MACE-MPA-0 (a learned potential that was trained on PBE), at its own relaxed structure and not DFT's run on α-BeH2 [Ibam] finished: enthalpy of formation = -0.05 eV per atom [measured: BeH2 (phase not stated): formation enthalpy = -4.55 kcal/mol (298 K)]
r²SCAN+rVV10 run on C10H11N3O4 [P-1, triclinic] finished: enthalpy of formation = -0.34 eV per atom
r²SCAN run on hafnium gold carbide (Hf2AuC) [R3m, rhombohedral] finished: enthalpy of formation = -0.77 eV per atom
PET-MAD-S 1.6 (machine-learned potential) run on SiC2P4 [Pn-3m, cubic] finished: enthalpy of formation = 1.43 eV per atom
r²SCAN run on Sr-Ag-Zn-In compound Sr2Ag3ZnIn4 [P-4m2, tetragonal] finished: enthalpy of formation = -0.34 eV per atom
RPA@r²SCAN run on AuZn [Pmma] (remark: doubtful: it includes the strain energy of another functional's geometry) finished: enthalpy of formation = -0.24 eV per atom [measured: AuZn (Pm-3m): formation enthalpy = -46.1 kJ/mol (298 K)]
r²SCAN run on Na2ThP2 [P-3m1] finished: enthalpy of formation = -1.05 eV per atom
r²SCAN run on La3In2Sn [P-3m1] finished: enthalpy of formation = -0.70 eV per atom
optB88-vdW run on CsAuF4 [Immm] (remark: doubtful: it includes the strain energy of another functional's geometry) finished: enthalpy of formation = -1.93 eV per atom
r²SCAN+D3(BJ)+SOC run on Ti2TaNbC2 [P3m1] finished: enthalpy of formation = -0.70 eV per atom
DFT-LDA run on Nb-Ir-Co compound NbIrCo2 [Ama2, orthorhombic] (remark: doubtful: it includes the strain energy of another functional's geometry) finished: enthalpy of formation = -0.34 eV per atom
PET-MAD-S 1.6 (machine-learned potential) run on Al-Zn-Sn compound AlZnSn [P63mc, hexagonal] finished: enthalpy of formation = 0.20 eV per atom